First-principles data

r2SCAN predicts that trigonal Sr3Al2WO9 (P-3m1) (at 600 K) has a lattice thermal conductivity κL of an individual 100 nm crystallite along the a axis of 4.0 W/m·K, a lattice thermal conductivity along the b axis within a single 100 nm grain of 4.0 W/m·K and a κL ∥ c (within one 100 nm grain) of 3.9 W/m·K. r2SCAN+rVV10 with HSE06 band edges predicts that cubic NaBr(110) on an antifluorite K2Te(110) substrate, fit 2 has a valence band offset ΔEv (positive if lower in K2Te) of -2.61 eV and a conduction band offset ΔEc (positive if lower in K2Te) of -0.0521 eV. r2SCAN gives hexagonal La2Pt3Sn (P63/mmc) a lanthanum electric field gradient (Vzz) of -4.03 ×10²¹ V/m², an EFG asymmetry parameter η at the La site of 0.00, a size of the La NMR quadrupolar coupling CQ of 20.1 MHz, a La NQR frequency ν_NQR (highest line) of 4.30 MHz, a tin electric field gradient (Vzz) of 11.3 ×10²¹ V/m² and an EFG asymmetry parameter η at the Sn site of 0.00. HSE06 predicts that Ba2MgCd3Sb4 (C222) has a bulk modulus B0 of 37 GPa. r2SCAN predicts that tetragonal MnCo2ZnC (P4/mmm) has a size of the Co NMR quadrupolar coupling CQ of 81.1 MHz, a Co NQR frequency ν_NQR (highest line) of 17.2 MHz, a zinc electric field gradient (Vzz) of 0.48 ×10²¹ V/m², an EFG asymmetry parameter η at the Zn site of 0.00, a size of the Zn NMR quadrupolar coupling CQ of 1.40 MHz and a Zn NQR frequency ν_NQR (highest line) of 0.420 MHz. r2SCAN predicts that cubic MgNiCuZn (F-43m) (at 10 GPa) has a frequency of the lowest Γ-point optical mode (negative values denote imaginary frequencies) of 169.4 cm^-1. r2SCAN predicts that orthorhombic CaYCuSi3 (Fmmm) has a mean imaginary part of the interband dielectric function from 800 to 2500 nm of 15. r2SCAN+rVV10 predicts that orthorhombic ordered Sr2.5Ca0.5As2 (Fdd2) has a net magnetization of 0.00 μ_B/atom. r2SCAN gives tetragonal SrCoRhAs2 (I-4m2) a density of states at the Fermi level of 0.43 per eV per atom. GW (G0W0 from r2SCAN) predicts that tavorite-type vanadium fluorophosphate has a theoretical smallest direct gap of 2.22 eV, a theoretical Eg (with SOC) of 2.22 eV, an absolute energy difference between the majority- and minority-spin VBMs of 1.79 eV, a CBM splitting between the two spin channels of 0.69 eV, a QP renormalization factor Z_VBM of 0.66 and a spectral weight of the quasiparticle peak at the CBM of 0.67. r2SCAN predicts that monoclinic Cs2Tl2PtO6 (C2/m) has a cesium electric field gradient (Vzz) of -17.8 ×10²¹ V/m², an EFG asymmetry parameter η at the Cs site of 0.07, a size of the Cs NMR quadrupolar coupling CQ of 1.48 MHz, a Cs NQR frequency ν_NQR (highest line) of 0.316 MHz, a thallium electric field gradient (Vzz) of 24.3 ×10²¹ V/m² and an EFG asymmetry parameter η at the Tl site of 0.01. r2SCAN + spin-orbit coupling predicts that Ca2PF (Pmmn) has an energy separation of the spin-split valence bands of 0.00 meV, a valence-band spin-splitting coefficient α of 0.00 eV Å, a CB spin splitting of 0.00 meV and a k-linear conduction-band spin-splitting coefficient of 0.00 eV Å. r2SCAN+U gives trigonal Cs3CaNp2O9 (P3m1) a net spin magnetic moment including spin–orbit interaction of 0.94 μB per formula unit. HSE06 predicts that Ti4ZnCoN2 (Amm2) (-1.2% biaxial strain in the (010) plane) has a density of states N(E) averaged over approximately EF ± 0.2 eV of 0.410 states/eV per atom, a strain energy Es of 4.834 meV/atom and a mean in-plane stress σ∥ (positive = tensile) of -5.634 GPa. r2SCAN gives a (1 1 0) slab of monoclinic Mn2Ag2AlS6 (C2/m) (9.7 Å film) a surface ionisation energy of 5.66 eV. r2SCAN+rVV10 shifted to the HSE06 gap gives triclinic C20H13BrO2S (P-1) a n(0) of 1.92, an ion-clamped dielectric constant of 3.68, a n at 589 nm of 2.01, a long-wavelength Δn of 0.476, a 589 nm birefringence of 0.608 and an Abbe value of 11. r2SCAN gives SrPd4In2 (I4/mcm) a σ_abs/V for a small spherical nanoparticle in water at λ = 400–700 nm of 26 μm²/μm³ and a σ_abs/V for a small spherical nanoparticle in water at λ = 700–1350 nm of 5.8 μm²/μm³. r2SCAN gives monoclinic Sr4Rh2Zn3 (C2/m) an ε2^inter(3 eV) of 6.9 and an ε2^inter(5 eV) of 3.7. r2SCAN + spin-orbit coupling gives p-type carriers in hexagonal InGaO3 a S (300 K, doping 1e+18 cm⁻³) of 752 μV/K, a S (300 K, doping 1e+19 cm⁻³) of 553 μV/K, a S (300 K, doping 1e+20 cm⁻³) of 357 μV/K and a S (300 K, doping 1e+21 cm⁻³) of 174 μV/K. r2SCAN+rVV10 predicts that a neutral Br-site vacancy (V_Br) in rhombohedral Sc7CBr12 (R3) (site 9b at 0.19 0.05 0.14, Br-rich) has a formation energy without structural relaxation of 3.92 eV and a net magnetic moment change Δμ of 3 μ_B. r2SCAN+rVV10 predicts that CeHgBr6 (P-31m) has a band center ε_4p − E_VBM of occupied Br states of -1.29 eV. r2SCAN + spin-orbit coupling predicts that n-type conduction in monoclinic Zn2Ge2As3P (C2) (remark: The undoped crystal's own electrons and holes change the coefficient by 10 μV/K or more up to 10¹⁸ per cm³ at 900 K, and the second set's often at heavier doping and lower temperature too. Those values hang on the gap, and on giving electrons and holes the same relaxation time. r2SCAN usually makes a gap too narrow. HSE06 gives these bands a gap of 1.30 eV) has a S (600 K, doping 1e+18 cm⁻³) of -470 μV/K, a S (600 K, doping 1e+19 cm⁻³) of -301 μV/K, a S (600 K, doping 1e+20 cm⁻³) of -169 μV/K and a S (600 K, doping 1e+21 cm⁻³) of -76 μV/K. DD-RSH-CAM predicts that the Zn interstitial (Zn_i) in h-boron nitride has a FWHM at room temperature of the luminescence from electron capture by a centre of charge +2 of 0.71 eV. HSE06 predicts that triclinic KNaS2O7 (P-1) has an ion-clamped dielectric constant of 2.21, a refractive index n of 1.49, a birefringence Δn of 0.045, an optical reflectivity at photon energies below Eg of 0.038 and an electronic part of the polarisability (αel) of 10.5 Å³ per formula unit.